First-principles data

Q: What does r2SCAN+U give for Ni2FeNbO6 in R3?
A: The vibrational Helmholtz energy A_vib at 50 K is 66 meV atom⁻¹, the vibrational Helmholtz energy A_vib at 100 K is 65 meV atom⁻¹, the vibrational Helmholtz energy A_vib at 200 K is 58 meV atom⁻¹, the vibrational Helmholtz energy A_vib at 298 K is 43 meV atom⁻¹, the vibrational Helmholtz energy A_vib at 600 K is -39 meV atom⁻¹ and the vibrational Helmholtz energy A_vib at 1000 K is -203 meV atom⁻¹.

Task: estimate the r2SCAN on a learned potential's paths result for interstitial B (B_{i}) diffusion in MnB in Cmcm (path: the easiest).
Answer: migration barrier E_m 1.75 eV

Q: What does r2SCAN give for La2Rh8As in Amm2?
A: The imaginary dielectric function ε_2 (interband only) at 3 eV is 14 and the imaginary dielectric function ε_2 (interband only) at 5 eV is 7.2.

Q: What does r2SCAN give for CaAu8Sn2 in Immm?
A: The mean atomic volume is 21.0 Å³ per atom.

Q: What does r2SCAN+rVV10 give for C12H11CuIN3S2 in P-1?
A: The modulus of rigidity is 3.5 GPa, the Young's modulus of elasticity is 9.4 GPa, the negative ratio of transverse to axial strain is 0.36, the crystallographic density D_x is 2.00 g cm⁻³, the bulk modulus is 10.4 GPa and the universal anisotropic index is 9.4.

Task: estimate the HSE06 result for a nearest-neighbor In_{Hf}–Mg_{Hf} pair in monoclinic HfO2 in P2_1/c (remark: the host may rearrange around In_Hf–Mg_Hf(0)).
Answer: ε(0/-1) − E_v 1.00 eV and E_c − ε(0/-1) 4.69 eV

Q: What does r2SCAN give for Li2Sr2Ge3 in Cmcm?
A: The volume-normalised absorption cross-section of a small spherical particle in water over 400–700 nm is 12 μm²/μm³ and the volume-normalised absorption cross-section of a small spherical particle in water over 700–1350 nm is 11 μm²/μm³.

Q: What does r2SCAN+rVV10 give for Tl3TaSe4 in I-43m?
A: The Tl 6s PDOS per atom integrated over occupied states is 1.9, the mean energy of the filled thallium 6s states measured from the valence band edge is -3.94 eV, the Tl 6p PDOS per atom integrated over occupied states is 1.0, the Ta 5d PDOS per atom integrated over occupied states is 3.7, the Se 4p PDOS per atom integrated over occupied states is 4.4 and the mean energy of the filled selenium 4p states measured from the valence band edge is -1.62 eV.

Q: What does PET-MAD-S 1.6 (machine-learned potential) give for PaRu2In in Fm-3m (biaxially strained by +0.8% in the (001) plane)?
A: The lowest ω_opt(Γ) (< 0 if imaginary) is 102.3 cm-1.

Task: estimate the AM05 result for SrAg2GaSn in I4mm.
Answer: density of states within about 0.2 eV of the Fermi energy 0.434 states/eV per atom

Q: What does r2SCAN give for Fe7Co in P4/mmm?
A: The crystallographic density D_x is 8.06 g cm⁻³.

Task: estimate the r2SCAN result for PdAs2 in Pnnm.
Answer: density of electronic states at ε_F 0.26 per eV per atom